Calculated properties

| crystal | symmetry | case | method | remark | result |
|---|---|---|---|---|---|
| Ca2ZnSb2 | Pnma | - | r2SCAN+rVV10 | - | hydrostatic bulk modulus 33.7 GPa |
| CuSn | Cmcm | - | r2SCAN meta-GGA | - | reflectance (450 nm) 70 %; reflectance (550 nm) 72 %; reflectance (633 nm) 75 %; reflectance (650 nm) 75 % |
| Tl2ThSnS4 | P2/m | - | r2SCAN+rVV10 | - | electrons per atom (filled shells, Tl 6s) 1.9; band centre from the valence band top (filled shells, Tl 6s) -4.95 eV; electrons per atom (filled shells, Tl 6p) 0.9; electrons per atom (filled shells, Th 6d) 2.3; electrons per atom (filled shells, Th 5f) 0.6; band centre from the valence band top (filled shells, Th 5f) -2.32 eV |
| AcFeCoB2 | I-4m2 | - | r2SCAN meta-GGA | - | mean Bader basin volume (Ac) 23.7 Å³; mean Bader basin volume (Fe) 11.7 Å³; mean Bader basin volume (Co) 11.9 Å³; mean Bader basin volume (B) 12.1 Å³ |
| Ag2GeO3 | Cmc2_1 | - | r2SCAN meta-GGA | - | mean phonon frequency (Ag) 84 cm-1; mean phonon frequency (Ge) 282 cm-1; mean phonon frequency (O) 429 cm-1 |
| CoFe2PaO6 | Pc | - | r2SCAN+U | - | energy above hull 97 meV/atom; density 7.36 g/cm³; formation energy with spin-orbit coupling -2.285 eV/atom |
| CoRu2Ni3GeSi5 | P4mm | - | r2SCAN meta-GGA | - | density 7.404 g/cm³; mean distance to the nearest neighbour 2.333 Å; lattice constant a 3.124 Å; lattice constant c 14.95 Å; mean distance from the Ru site to its 12 nearest neighbours 2.711 Å |
| Ag2MnTeO6 | R3 | - | r2SCAN+U | without LO-TO splitting | top optical phonon 656 cm⁻¹ |
| CrB-type MnB | - | at 600 K | r2SCAN meta-GGA | - | cubic forces at classical thermal displacements percent of harmonic 18; four phonon percent of heat carrying phonons scattering 6; tunnelling percent of conductivity 0.00 |
| ZrNb4Mo | C2/m | - | r2SCAN meta-GGA | - | field gradient Vzz (Zr) 2.63 ×10²¹ V/m²; field gradient's asymmetry (Zr) 0.27; quadrupole coupling size (Zr) 11.2 MHz; highest NQR line (Zr) 3.31 MHz; field gradient Vzz (Mo) 4.78 ×10²¹ V/m²; field gradient's asymmetry (Mo) 0.42 |
| TaIrSi | Pnma | p-type transport | r2SCAN with spin–orbit coupling | The undoped crystal's own electrons and holes change the coefficient by 10 μV/K or more up to 10²¹ per cm³ at 300 K, up to 10²¹ at 600 K and up to 10²¹ at 900 K, and the second set's often at heavier doping and lower temperature too. Those values, of which some even have their sign reversed, hang on the overlap, and on giving electrons and holes the same relaxation time. HSE06 gives these bands no gap | highest power factor over relaxation time (300 K) 0.0018 ×10¹⁰ W/(m K² s); highest power factor over relaxation time (600 K) 0.0054 ×10¹⁰ W/(m K² s); highest power factor over relaxation time (900 K) 0.0092 ×10¹⁰ W/(m K² s) |
| Sc2HfSe4 | Cmmm | - | r2SCAN meta-GGA | - | energy of formation -1.77 eV per atom |